Calculated properties

According to r²SCAN with HSE06 band edges, Ti on Ta's site in LiTa3O8 (C2/c) (site 8f at 0.24 0.09 0.75) has a number of unpaired electrons in the +2 charge state of 1, a number of unpaired electrons in the +1 charge state of 0.00, a number of unpaired electrons in the -1 charge state of 0.00 and a number of unpaired electrons in the -2 charge state of 1.

At the r²SCAN with HSE06 band edges level, a B interstitial in takedaite (B₂Ca₃O₆) (remark: further charges may be stable) shows a number of unpaired electrons in the +3 charge state of 0.00, a number of unpaired electrons in the +1 charge state of 0.00, a number of unpaired electrons in the 0 charge state of 1 and a number of unpaired electrons in the -1 charge state of 0.00.

At the r²SCAN with HSE06 band edges level, Fe vacancy in alpha-FeP4 (P21/c) (site 4e at 0.14 0.17 0.38) shows a number of unpaired electrons in the 0 charge state of 0.00, a number of unpaired electrons in the -1 charge state of 1 and a number of unpaired electrons in the -2 charge state of 0.00.

At the r²SCAN with HSE06 band edges level, a Cr-on-Zn substitution in orthorhombic Cu₂GeS₂Se₂Zn (Pmn2₁, #31) (remark: further charges may be stable) shows a number of unpaired electrons in the +1 charge state of 3, a number of unpaired electrons in the 0 charge state of 4 and a number of unpaired electrons in the -1 charge state of 5.

According to r²SCAN with HSE06 band edges, Sc on Ba's site in Ba3Sc4O9 (R-3m) (site 6c at 0 0 0.42) has a number of unpaired electrons in the +1 charge state of 0.00, a number of unpaired electrons in the 0 charge state of 1 and a number of unpaired electrons in the -1 charge state of 0.00.

According to r²SCAN with HSE06 band edges, O vacancy in AgAlO2 (P63/mmc) (remark: further charges may be stable) has a number of unpaired electrons in the +2 charge state of 0.00, a number of unpaired electrons in the +1 charge state of 1 and a number of unpaired electrons in the 0 charge state of 0.00.

According to r²SCAN with HSE06 band edges, a Co interstitial in orthorhombic BCoMgO₄ (Pnma, #62) has a number of unpaired electrons in the +3 charge state of 0.00, a number of unpaired electrons in the +2 charge state of 3, a number of unpaired electrons in the 0 charge state of 5 and a number of unpaired electrons in the -1 charge state of 4.

At the r²SCAN+rVV10 with HSE06 band edges level, an In antisite on the Li site in orthorhombic potassium lithium indium arsenide K₂LiInAs₂ (Cmce, #64) (remark: further charges may be stable) shows a number of unpaired electrons in the +2 charge state of 0.00, a number of unpaired electrons in the +1 charge state of 1 and a number of unpaired electrons in the 0 charge state of 0.00.